Simulation summary

tetragonal CdY₂Ge₂ [P4/mbm] by r2SCAN with the coupling to phonons -> linear specific heat coefficient at the r2SCAN level 4.13 mJ/(mol K²)
tetragonal TcMo₂Ge [P4₂/mmc] by r2SCAN with the coupling to phonons -> linear specific heat coefficient at the r2SCAN level 8.79 mJ/(mol K²)
tetragonal Ta₂Te [P4/nmm] by r2SCAN with the coupling to phonons -> linear specific heat coefficient at the r2SCAN level 15.86 mJ/(mol K²)
ScW2C3 [P63/mmc] by r2SCAN with the coupling to phonons -> linear specific heat coefficient at the r2SCAN level 10.38 mJ/(mol K²)
Zr4Mo4GeSiC6 [P-6m2] by r2SCAN with the coupling to phonons -> linear specific heat coefficient at the r2SCAN level 46.62 mJ/(mol K²)
orthorhombic Ti₃ZrN₄ [Cmmm] by r2SCAN with the coupling to phonons -> linear specific heat coefficient at the r2SCAN level 14.02 mJ/(mol K²)
CaB2 [P6/mmm] by r2SCAN with the coupling to phonons -> linear specific heat coefficient at the r2SCAN level 4.50 mJ/(mol K²)
Sc6As5S [C2/m] by r2SCAN with the coupling to phonons -> linear specific heat coefficient at the r2SCAN level 5.87 mJ/(mol K²)
rhombohedral Zr₅In₂N₃ [R3̄m] by r2SCAN with the coupling to phonons -> linear specific heat coefficient at the r2SCAN level 14.48 mJ/(mol K²)
hexagonal Ni₁₂Sc₂P₇ [P6̄] by r2SCAN with the coupling to phonons -> linear specific heat coefficient at the r2SCAN level 35.03 mJ/(mol K²)
orthorhombic NbTa₂C₃ [Immm] by r2SCAN with the coupling to phonons -> linear specific heat coefficient at the r2SCAN level 7.87 mJ/(mol K²)